First-principles data

With r2SCAN meta-GGA, we obtain for Ga5In2Zn4 (C2/m) a bulk resistivity times mean free path along the axis where the product is largest of 14.0 ×10⁻¹⁶ Ω m². Calculations on Y2SeS2 (Immm) with r²SCAN+rVV10 yield a mean atomic volume of 27.3 Å^3/atom. With r²SCAN+rVV10 shifted to the HSE06 gap, we obtain for K2Hf2S5 (C2/c) a long-wavelength refractive index of 2.25, an ε_inf of 5.06, a refractive index at 589 nm of 2.39, a birefringence Δn at long wavelengths of 0.060, an optical anisotropy Δn (589 nm) of 0.086 and an Abbe number (νd) of 11. Calculations on a TaN(110) contact to 1L-MoSe2 with r²SCAN+rVV10 with HSE06 band edges (remark: this method failed a lab check: a barrier's change between two contacts, against spectra) yield an electron injection barrier of 0.591 eV and a hole injection barrier of 1.214 eV. Calculations on Zn4NbHf5 (P4/mmm) with r2SCAN meta-GGA yield an imaginary part of the interband dielectric function at 3 eV of 16 and an imaginary part of the interband dielectric function at 5 eV of 10. With r²SCAN + spin-orbit coupling, we obtain for tetragonal Zn2BaAs2 (remark: The undoped crystal's own electrons and holes change the coefficient by 10 μV/K or more up to 10¹⁹ per cm³ at 300 K, up to 10²⁰ at 600 K and up to 10²⁰ at 900 K, and the second set's often at heavier doping and lower temperature too. Those values, of which some even have their sign reversed, hang on the overlap, and on giving electrons and holes the same relaxation time. r2SCAN can close a real gap. HSE06 gives these bands a gap of 0.27 eV) a 300 K intrinsic carrier concentration of 5.2e+18 per cm³, a 600 K intrinsic carrier concentration of 1.5e+19 per cm³ and a 900 K intrinsic carrier concentration of 3.1e+19 per cm³. With EAM (force field), we obtain for Pd4MoW (P4/mmm) a lowest zone-center optical phonon frequency (negative if imaginary) of 48.02 cm⁻¹. With r2SCAN meta-GGA, we obtain for Mg2LaSi2 (P4/mmm) an energy released on reaction with solid magnesium of 0.00 eV per Mg atom and a first-stage gravimetric Mg uptake capacity of 0.0 %. Calculations on ZnIr3Rh4 (C2/m) with r2SCAN meta-GGA yield an imaginary part of the interband dielectric function at 0.5 eV of 155, an imaginary part of the interband dielectric function at 0.75 eV of 138, an imaginary part of the interband dielectric function at 1 eV of 116, an imaginary part of the interband dielectric function at 1.25 eV of 100, an imaginary part of the interband dielectric function at 1.5 eV of 74 and an imaginary part of the interband dielectric function at 2 eV of 42. Calculations on Re13Ce8B12 (R-3m) with r2SCAN meta-GGA yield an imaginary part of the interband dielectric function at 3 eV of 21 and an imaginary part of the interband dielectric function at 5 eV of 13. With HSE06 hybrid DFT, we obtain for AuMg2Eu (Cmcm) a polycrystalline P-wave velocity of 3.194 km/s, a transverse sound velocity vt of the polycrystalline aggregate of 1.790 km/s and a Debye temperature from elastic constants of 201.0 K. With DFT (PBEsol), we obtain for ZrHf3Mg3(0001) surface (P6_3/m) (film thickness 12.3 Å) a D(E) averaged from about 0.2 eV below to about 0.2 eV above EF of 0.956 states/eV per atom. With r2SCAN meta-GGA, we obtain for MgScB (R-3m) a ⟨V_Bader⟩(Sc) of 13.2 Å³, a ⟨V_Bader⟩(Mg) of 25.3 Å³ and a ⟨V_Bader⟩(B) of 11.8 Å³. With r2SCAN meta-GGA, we obtain for Ca2Mg2In2N (I41/amd) a bulk resistivity times mean free path along the axis where the product is largest of 51.8 ×10⁻¹⁶ Ω m². Calculations on PtLaSi2(110) surface (Cmcm) with r2SCAN meta-GGA yield a γ_surf of 1.33 J/m². With r2SCAN meta-GGA, we obtain for Y3Mg3Pd2Ga (P-62m) a theoretical energy gap of 0.00 eV.